First-principles data

rhombohedral RhPt2Sn4 (R-3m), (0001) face; the study of adsorption in BEEF-vdW (on RPBE's structures); standard deviation σ_BEEF of the binding energy of adsorbed OH 0.26 eV; standard deviation σ_BEEF of the binding energy of adsorbed OOH 0.38 eV; BEEF-vdW ensemble uncertainty in the adsorption energy difference between OH and OOH 0.18 eV